DFT results

monoclinic Cr3Se4 (space group C2/m) was studied in MS2, where its magnetic moment per formula unit equals 9.96 μB.
YCo2Ni2Sn (space group Cmmm) was studied in LDA (remark: another spin order may be lower), where its magnetic moment per formula unit equals 2.00 μB.
Within PBEsol, Co3Ru2Cu2 (space group C2/m) (remark: another spin order may be lower) is found to have a magnetic moment per formula unit of 3.84 μB.
Zr27Ti26C54As (space group P-1) was studied in r2SCAN, where its magnetic moment per formula unit equals 0.00 μB.
Os6GaB3 (space group P-6m2) was studied in r2SCAN, where its magnetic moment per formula unit equals 0.00 μB.
Sc2FeCo (space group I4/mmm) was studied in r2SCAN (remark: the magnetic order is undecided), where its magnetic moment per formula unit equals 1.66 μB.
Within r2SCAN, Ti3Mo2Mn10Al5 (space group C2/m) is found to have a magnetic moment per formula unit of 23.83 μB.
Within r2SCAN+rVV10, Ge(NH2)2 (space group Cmc2_1) is found to have a magnetic moment per formula unit of 0.00 μB.